Formula & Symmetry & Method & Remark & Result \\
\hline
ScPdCuZn & F-43m, no. 216 & DFT (r2SCAN) & - & unit cell volume (Z = 4) 243.4 Å³ \\
CuAuWTe4 & I222, no. 23 & DFT (r2SCAN) & - & unit cell volume 427.4 Å³; number of formula units Z 2 \\
Ta3NbRu3Co & Amm2, no. 38 & PET-OMat-S (machine-learned potential) & - & unit cell volume 250.7 Å³; number of atoms in the cell 16 \\
Sc3Ru2Si & P4/mmm & DFT (PBEsol) & - & unit cell volume 97.39 Å³; number of atoms in the cell 6; volume per atom 16.23 Å³ \\
BaMgAu & P-62m, no. 189 & SevenNet-0 (machine-learned potential) & doubtful: it relaxed to a cell whose proportions differ from the given one's by over 8% & unit cell volume 271.2 Å³; number of atoms in the cell 9; volume per atom 30.13 Å³ \\
BiAlSe3 & R3m, no. 160 & PET-OMAD-S+D3(BJ) (machine-learned potential) & - & unit cell volume (hexagonal axes) 341.5 Å³; number of formula units Z 3; volume per atom 22.77 Å³ \\
La2Zn2PSbO2 & P4mm, no. 99 & DFT (r2SCAN) & - & unit cell volume (8 atoms) 158.1 Å³; volume per atom 19.77 Å³ \\
gallium arsenide & - & PBE+D3 & - & unit cell volume (8 atoms) 190.5 Å³; volume per atom 23.81 Å³ \\
LiV2O5F & Cm, no. 8 & r²SCAN+U & - & unit cell volume 202.7 Å³; number of atoms in the cell 18 \\
In2Al3P3As2 & R3m, no. 160 & GFN1-xTB (tight binding) & - & unit cell volume (hexagonal axes) 700.1 Å³; number of atoms in the cell 30 \\
LuMoO4 & P2/c, no. 13 & DFT (r2SCAN) & - & unit cell volume 139.9 Å³; number of formula units Z 2 \\
BaMg2Sb2 & P-3m1, no. 164 & DFT (PBE) & - & unit cell volume (Z = 1) 165.3 Å³ \\
Y2Ag2Ga & Cmmm & HSEsol & - & unit cell volume 217.7 Å³; number of atoms in the cell 10 \\
BNO4 & P3121 & hybrid DFT (HSE06) & - & unit cell volume 134.6 Å³; number of formula units Z 3; volume per atom 7.480 Å³ \\
In8Ga24BiP31 & R3m, no. 160 & r²SCANh & - & unit cell volume (hexagonal axes, 192 atoms) 4172 Å³; volume per atom 21.73 Å³ \\
CsIBr & Cm, no. 8 & PET-OMAD-S (machine-learned potential) & - & unit cell volume (Z = 4) 592.3 Å³; volume per atom 49.36 Å³ \\
Hf4AgB6Bi & P3m1, no. 156 & DFT (PBEsol) & - & unit cell volume (Z = 1) 155.0 Å³; volume per atom 12.92 Å³ \\
alpha-Sr2CrO4 & I4/mmm & DFT (PBEsol) & - & unit cell volume (14 atoms) 176.2 Å³ \\
MgNi4O5(O2)2 & P2/c & r²SCAN+U & - & unit cell volume 354.5 Å³; number of formula units Z 2 \\
Y4MgSi3 & P-31m, no. 162 & DFT (r2SCAN) & - & unit cell volume 377.6 Å³; number of formula units Z 2 \\
TiMnTe4 & P-3m1, no. 164 & rVV10 & - & unit cell volume (6 atoms) 163.7 Å³; volume per atom 27.29 Å³ \\
RuAl3 & P-3m1, no. 164 & PET-OMat-S (machine-learned potential) & - & unit cell volume 61.92 Å³; number of formula units Z 1 \\
MoRu & C2, no. 5 & DFT (PBEsol) & - & unit cell volume (Z = 6) 172.2 Å³ \\
Ti3S & Cmcm, no. 63 & hybrid DFT (HSE06) & - & unit cell volume (Z = 4) 236.7 Å³ \\
Rb2CaCdAs2 & P-4m2, no. 115 & r²SCAN+rVV10 & - & unit cell volume 185.3 Å³; number of atoms in the cell 6 \\
cubic double perovskite BYNO & - & DFT (r2SCAN) & - & unit cell volume 605.6 Å³; number of atoms in the cell 40 \\
TiGe & Immm & DFT (r2SCAN) & - & unit cell volume (16 atoms) 283.8 Å³ \\
L12 Pd3Ag & - & DFT (r2SCAN) & - & unit cell volume (Z = 1) 61.70 Å³ \\
ZnRu2B2 & P4/mbm, no. 127 & AM05 & - & unit cell volume (10 atoms) 100.7 Å³; volume per atom 10.07 Å³ \\
LaAuMgSb2 & P3m1, no. 156 & DFT (PBEsol) & - & unit cell volume (5 atoms) 145.9 Å³ \\
SrReN3 & C2/c, no. 15 & DFT (PBE) & - & unit cell volume 699.6 Å³; number of formula units Z 8 \\
V3Ru & Pm-3n, no. 223 & PET-OMAD-S (machine-learned potential) & - & unit cell volume 104.7 Å³; number of formula units Z 2 \\